First-principles data

With PET-OMat-S (machine-learned potential), we obtain for TiVMnCu [P4mm] a unit-cell volume of 52.45 Å³ and a number of atoms in the cell of 4.